ScMn$_{2}$B$_{2}$ (#139) by r2SCAN+SOC => magneto-crystalline anisotropy energy density K$_{MCA}$ 0.49 MJ/m³, magnetic anisotropy ΔE 0.084 meV per magnetic atom
Ca$_{2}$Ni$_{15}$Al$_{2}$ (#166) by r2SCAN+SOC => magneto-crystalline anisotropy energy density K$_{MCA}$ 0.42 MJ/m³, magnetic anisotropy ΔE 0.042 meV per magnetic atom, μ₀H_K 3.7 T, magnetic hardness parameter √(K/(μ₀M_s²)) 2.53, theoretical maximum energy product 16 kJ/m³, spin part of the magnetisation 0.29 T
Fe$_{13}$Ni$_{3}$ (#38) by r2SCAN+SOC => magneto-crystalline anisotropy energy density K$_{MCA}$ 0.095 MJ/m³, magnetic anisotropy ΔE 0.0069 meV per magnetic atom, spin part of the magnetisation 2.40 T
MoMnP (#189) by r2SCAN+SOC => magneto-crystalline anisotropy energy density K$_{MCA}$ 0.38 MJ/m³, magnetic anisotropy ΔE 0.091 meV per magnetic atom
Fe5Co3 (R-3m) by r2SCAN+SOC => magneto-crystalline anisotropy energy density K$_{MCA}$ -0.076 MJ/m³, magnetic anisotropy ΔE -0.0054 meV per magnetic atom, spin part of the magnetisation 2.44 T
WMnP$_{2}$ (#194) by r2SCAN+SOC => magneto-crystalline anisotropy energy density K$_{MCA}$ 4.93 MJ/m³, magnetic anisotropy ΔE 1.7 meV per magnetic atom
Mg$_{2}$CoPt$_{9}$ (#123) by r2SCAN+SOC => magneto-crystalline anisotropy energy density K$_{MCA}$ 1.42 MJ/m³, magnetic anisotropy ΔE 1.6 meV per magnetic atom
Ni$_{5}$Rh$_{4}$Cu (#12) by r2SCAN+SOC => magneto-crystalline anisotropy energy density K$_{MCA}$ 1.89 MJ/m³, magnetic anisotropy ΔE 0.16 meV per magnetic atom, μ₀H_K 6.4 T, magnetic hardness parameter √(K/(μ₀M_s²)) 2.09, theoretical maximum energy product 108 kJ/m³, spin part of the magnetisation 0.74 T
MnCoCuGe$_{2}$ (#51) by r2SCAN+SOC => magneto-crystalline anisotropy energy density K$_{MCA}$ 0.54 MJ/m³, magnetic anisotropy ΔE 0.23 meV per magnetic atom